DFT results

Task: estimate the PET-OMATPES, in a cluster expansion on structures that the potential relaxed and DFT didn't result for LuNiIrB (space group P3212) (pair: Ir Ni).
Answer: order–disorder Tc (MLIP cluster expansion) 703 K, T for full site disorder (MLIP-based CE) 748 K, antisite concentration at 1000 K from a cluster expansion fitted to a machine-learned potential 50 % and cluster-expansion ordering energy based on a machine-learned interatomic potential 28 meV/atom

Task: estimate the PET-OMATPES, in a cluster expansion on structures that the potential relaxed and DFT didn't result for LiMg2Ni2Sb2 (space group R3m) (pair: Li Mg).
Answer: order–disorder Tc (MLIP cluster expansion) 3250 K, antisite concentration at 1000 K from a cluster expansion fitted to a machine-learned potential 0.6 % and cluster-expansion ordering energy based on a machine-learned interatomic potential 74 meV/atom